Calculated properties

| Formula | Symmetry | Case | Method | Remark | Result | experiment |
|---|---|---|---|---|---|---|
| (110)-oriented Rh₃Ir surface | Pmmm | 4.4 Å thick film | DFT (r2SCAN) | doubtful | D(E) averaged from about 0.2 eV below to about 0.2 eV above EF 1.557 states/eV per atom | - |
| Ag₃ZnPt₄La₂ | C222 | biaxial ε∥ = +1%, (100) plane | optB86b-vdW | - | D(E) averaged from about 0.2 eV below to about 0.2 eV above EF 0.363 states/eV per atom | - |
| YNiGeSi | Cmcm | - | DFT (r2SCAN) | - | D(E) averaged from about 0.2 eV below to about 0.2 eV above EF 0.338 states/eV per atom | - |
| Rh₃Ca₂Sb | R3̄m | - | BLYP | - | D(E) averaged from about 0.2 eV below to about 0.2 eV above EF 0.619 states/eV per atom | - |
| Ti₃TaC₂ | Pm | - | DFT (r2SCAN) | - | D(E) averaged from about 0.2 eV below to about 0.2 eV above EF 0.688 states/eV per atom; Drude plasma energy ħω_p averaged over directions 4.063 eV; ρ × λ (directional average) 10.72 10⁻¹⁶ Ω m² | - |
| (110)-oriented Pt₄Ru₅ surface | I4/mmm | 11.5 Å thick film | optB88-vdW | - | D(E) averaged from about 0.2 eV below to about 0.2 eV above EF 1.070 states/eV per atom | - |
| TiHf₂N₂ | R3̄m | - | DFT (r2SCAN) | - | D(E) averaged from about 0.2 eV below to about 0.2 eV above EF 0.399 states/eV per atom; Drude plasma energy ħω_p averaged over directions 2.701 eV; intraband plasma frequency ωp (E ∥ ab) 2.324 eV; ωp ∥ c 3.330 eV; ρ × λ (directional average) 25.52 10⁻¹⁶ Ω m²; (ρλ)_ab 31.41 10⁻¹⁶ Ω m² | - |
| CaAuSb | - | (10-10) film, about 8 Å thick, with Hg for the outermost Au | DFT (PBEsol) | - | D(E) averaged from about 0.2 eV below to about 0.2 eV above EF 0.591 states/eV per atom | - |
| Pd₂V₃ | I4/mmm | - | WC | - | D(E) averaged from about 0.2 eV below to about 0.2 eV above EF 0.930 states/eV per atom | - |
| TiWTaC3 | Imm2 | - | DFT (r2SCAN) | - | D(E) averaged from about 0.2 eV below to about 0.2 eV above EF 0.337 states/eV per atom; Drude plasma energy ħω_p averaged over directions 6.632 eV; ρ × λ (directional average) 8.254 10⁻¹⁶ Ω m² | - |
| Pd2In3 | P-3m1 | (11-20) surface, 4.5 Å film | DFT (PBEsol) | doubtful | D(E) averaged from about 0.2 eV below to about 0.2 eV above EF 0.461 states/eV per atom | - |
| AlFe₃ | Fm3̄m | -3.6% uniaxial strain parallel to [111] | DFT (r2SCAN) | - | D(E) averaged from about 0.2 eV below to about 0.2 eV above EF 0.749 states/eV per atom; average vF 3.482 10⁵ m/s; degree of spin polarisation around EF -54.23 %; maximum local spin moment 2.633 μ_B | unstrained AlFe3 (D03, Fm-3m): ordered moment = 1.46 μB (for Fe, 298 K, A site, neutron diffraction) |